formula & symmetry & functional & remark & result \\
\hline
L12 LuAl3 & Pm-3m & DFT (r2SCAN) & - & net moment 0.00 μB/formula unit \\
monoclinic AlFe$_4$CoO$_8$ & C2/m & r2SCAN+U & - & net magnetic moment 4.00 μB/formula unit \\
tetragonal AlCo$_3$ & I4/mmm & rev-vdW-DF2 & another spin order may be lower & magnetic moment 3.83 μB/formula unit \\
monoclinic TaLuO$_4$ & P2/c & DFT-PBE & - & magnetic moment 0.00 μB per formula unit \\
orthorhombic ZnPdSr & Pnma & DFT (r2SCAN) & - & total spin moment 0.00 μB/formula unit \\
Zn3BeS4 & I-42m & HSE06+D3 & - & magnetic moment per formula unit 0.00 μB \\
rhombohedral InGe$_2$ & R$\bar{3}$m & DFT (r2SCAN) & - & magnetic moment 0.00 μB per formula unit \\
monoclinic Zr$_4$ScN$_4$ & C2/m & DFT (r2SCAN) & - & net magnetic moment 0.00 μB per formula unit \\
hexagonal MoTiP & P$\bar{6}$2m & DFT (r2SCAN) & - & total magnetic moment per formula unit 0.00 μ_B \\
zircon-type LuPO4 & I41/amd & DFT (r2SCAN) & - & total magnetic moment per formula unit 0.00 μB \\
cubic BeNaF$_3$ & Pm$\bar{3}$m & DFT (r2SCAN) & - & total spin moment 0.00 μB/formula unit \\
Ca2NiSi2O7 & P-421m & DFT (r2SCAN) & another spin order may be lower & net moment 2.00 μB/formula unit \\
orthorhombic LiGeVO$_4$ & Cmcm & DFT (r2SCAN) & - & magnetic moment 0.00 μB per formula unit \\
Ti3MoN5 & P21/m & DFT (r2SCAN) & - & net moment per formula unit 0.00 μB \\
hexagonal FePd$_3$ & P6$_3$/mmc & DFT-PBEsol & - & magnetic moment per formula unit 4.18 μB \\
monoclinic VTa$_2$Mg$_2$O$_8$ & C2/c & PBE+U & - & magnetic moment per formula unit 0.00 μB \\
rhombohedral Ag$_3$Fe$_3$O$_4$ & R$\bar{3}$m & DFT-PBEsol & not the ground state & net magnetic moment 10.93 μB/formula unit \\
rhombohedral NiCdO$_3$ & R$\bar{3}$ & DFT (r2SCAN) & - & net moment per formula unit 0.00 μB \\
triclinic Ta$_2$NiO$_6$ & P$\bar{1}$ & PBEsol0 & - & magnetic moment 2.00 μB per formula unit \\
orthorhombic PN & Pnma & hybrid DFT (HSE06) & - & magnetic moment per formula unit 0.00 μB \\
orthorhombic BeK$_2$SiS$_4$ & Fddd & DFT (r2SCAN) & - & total magnetic moment 0.00 μB/formula unit \\
trigonal Al$_3$Ga$_2$SeI$_9$ & P3 & DFT (r2SCAN) & - & net magnetic moment 0.00 μB per formula unit \\
hexagonal K$_2$Se$_2$ & P$\bar{6}$2m & r2SCAN+rVV10 & - & magnetic moment 0.00 μB per formula unit \\
TiIrO3 & R3 & DFT-PBE & - & net moment 0.02 μB/formula unit \\